First-principles data

| Formula | Space group | Case | Theory | Remark | Result |
|---|---|---|---|---|---|
| MgRhZn | No. 74 | - | DFT-r2SCAN | - | reflectivity at 450 nm 45 %; reflectivity at 550 nm 50 %; reflectivity at 633 nm 57 %; reflectivity at 650 nm 58 % |
| Mg2HfSnO6 | No. 146 | - | DFT-r2SCAN | - | E_hull 26 meV per atom; E_coh per atom 5.88 eV/atom; ρ_calc 6.52 g/cc; formation energy per atom including spin-orbit coupling -2.869 eV/atom |
| BaGaBi3 | No. 31 | - | r2SCAN+rVV10 | - | DOS at the Fermi level (SOC included) 0.53 per eV per atom |
| BaZr0.75Hf0.25O3/Ba0.5Sr0.5HfO3 on BaZr0.75Hf0.25O3(001) | - | - | a dielectric-dependent hybrid + spin-orbit coupling | - | ΔEv (BaZr0.75Hf0.25O3 relative to Ba0.5Sr0.5HfO3) 0.099 eV; calculated energy gap of BaZr0.75Hf0.25O3 5.263 eV; calculated energy gap of Ba0.5Sr0.5HfO3 5.925 eV |
| Ba4La2Ti3Nb2O18 | No. 166 | - | DFT-HSE06 | - | calculated minimum direct band gap 3.83 eV; calculated band gap with SOC 3.83 eV |
| Ca2Cu17 | R-3m | - | DFT-r2SCAN | - | ⟨q_Bader⟩(Ca) 1.40 e; ⟨q_Bader⟩(Cu) -0.17 e |
| KCo2Se2 | No. 139 | - | DFT-r2SCAN | - | effective mass of electrons 7.40 m_0 |
| Na2BaAl4Si4O16 | No. 45 | - | DFT-r2SCAN | - | mean Na Bader volume 9.2 Å³; mean Ba Bader volume 23.5 Å³; mean Al Bader volume 3.5 Å³; mean Si Bader volume 2.8 Å³; mean O Bader volume 18.1 Å³ |
| WCrP | No. 62 | - | DFT-r2SCAN | - | relative change in magnetic moment per unit volumetric strain, (dM/M)/(dV/V) 2.43; K 246 GPa |
| Y2Co14B | P42/mnm | - | DFT-r2SCAN | - | mean Y Bader volume 14.6 Å³; mean Co Bader volume 12.4 Å³; mean B Bader volume 8.5 Å³ |
| titanium trichloride | No. 15 | - | r2SCAN+U+rVV10 | - | bulk modulus B0 18 GPa |
| MgZr2In3 | No. 65 | - | DFT-r2SCAN | - | bulk modulus B0 87 GPa |
| Ge3TeSe2 | No. 156 | - | r2SCAN + spin-orbit coupling | The undoped crystal's own electrons and holes change the coefficient by 10 μV/K or more up to 10¹⁸ per cm³ at 600 K and up to 10¹⁹ at 900 K, and the second set's often at heavier doping and lower temperature too. Those values, of which some even have their sign reversed, hang on the gap, and on giving electrons and holes the same relaxation time. r2SCAN usually makes a gap too narrow. HSE06 gives these bands a gap of 0.55 eV | undoped Seebeck coefficient at 600 K -106 μV/K; undoped Seebeck coefficient at 900 K -78 μV/K |
| ScNi4Si | Cmmm | - | DFT-r2SCAN | - | ε″ (interband, 0.5 eV) 98; ε″ (interband, 0.75 eV) 59; ε″ (interband, 1 eV) 38; ε″ (interband, 1.25 eV) 32; ε″ (interband, 1.5 eV) 23; ε″ (interband, 2 eV) 16 |
| AuAgCu2In2 | No. 156 | - | DFT-r2SCAN | - | mean atomic volume 16.9 Å^3/atom |
| BiGaO3 | No. 161 | - | DFT-r2SCAN | - | electron–LO-phonon coupling constant αe 1.76; stabilisation energy of the electron polaron 110 meV; conduction-band polaron mass 0.77 m_0; average ħω_LO 61 meV |
| Cs4AgSb2Cl12 (101) | No. 123 | alternative termination | DFT-r2SCAN | - | surface energy 0.15 J m⁻² |
| interface of β-Al1.25In0.25Ga0.5O3 with β-AlGaO3, pseudomorphic on β-Ga2O3(010) | - | - | a dielectric-dependent hybrid + spin-orbit coupling | this method failed a lab check: barrier for holes | ΔEv (β-Al1.25In0.25Ga0.5O3 relative to β-AlGaO3) -0.118 eV |
| ordered Hg0.25Cd0.75Te | No. 115 | - | r2SCAN and r2SCAN+rVV10 | signs depend on the cell's orientation | ionic Pockels coefficient r51 1.93 pm/V; ionic Pockels coefficient r13 1.04 pm/V |
| Y4ScTe5 | No. 87 | - | r2SCAN+rVV10 | - | hyperbolic spectral bandwidth Δ(ħω) 0.00 eV; absorptive part ε2 of the interband dielectric function averaged from 800 to 2500 nm 7.7 |
| post-perovskite CaPtO3 | - | - | optB88-vdW | - | isotropic modulus of rigidity 73.7 GPa; isotropic Young's modulus 191 GPa; polycrystalline Poisson's ratio ν 0.298; single-crystal elastic constant C11 339 GPa; single-crystal elastic constant C12 95.6 GPa; single-crystal elastic constant C13 65.2 GPa |
| Mg8IrCu2 | No. 12 | - | DFT-r2SCAN | - | stiffness coefficient c46 2.1 GPa |
| Sr3Y2UP6 | C2/m | at 600 K | r2SCAN+rVV10 | - | lattice thermal conductivity (κl) along [100] 4.6 W/mK; κL along b 4.2 W/mK; c-axis lattice thermal conductivity 4.1 W/mK |
| Ca2Zr3O8 | No. 12 | Ca_i | r2SCAN with HSE06 band edges | further charges may be stable | 0–0 transition energy for hole capture starting from charge state +1 4.46 eV; dFC (hole capture, initial charge state +1) 1.06 eV; average phonon energy ⟨ħω⟩ for hole trapping at a defect of charge +1 63 meV; Huang–Rhys factor (lower bound) for hole capture in the +1 charge state 16.7; classical activation barrier to radiationless hole capture at a centre of charge +1 2.73 eV; Eem (radiative h⁺ capture, initial charge +1) 3.40 eV |